Computed values

Ni2FeSi in No. 123 | HSE06 | theoretical band gap Eg: 0.0 eV
Cmc21 Ca3Ti2O7(100) on P31c Si3N4(10-10) | r2SCAN+rVV10 | separation work: 2.31 J/m2 | minimum interfacial distance: 1.61 Å | dipole-induced potential shift at the interface: -2.95 eV
Pd2Zn in No. 62 | r²SCAN | ε″ (interband, 0.5 eV): 37 | ε″ (interband, 0.75 eV): 39 | ε″ (interband, 1 eV): 43 | ε″ (interband, 1.25 eV): 43 | ε″ (interband, 1.5 eV): 33 | ε″ (interband, 2 eV): 20
ZnIn2SnP4 in No. 121, p-type carriers | HSE06 with spin–orbit coupling | S (600 K, doping 1e+18 cm⁻³): 614 μV/K | S (600 K, doping 1e+19 cm⁻³): 417 μV/K | S (600 K, doping 1e+20 cm⁻³): 232 μV/K | S (600 K, doping 1e+21 cm⁻³): 84 μV/K